First-principles data

AsAuGe in C2 / r2SCAN meta-GGA / mean static permittivity: 27.1 / mean polar phonon: 15 meV / mean phonon: 20 meV